DFT results

VNO2F6 (Cmmm) / PET-OMat-S+D3(BJ) (machine-learned potential) / bulk modulus: 19 GPa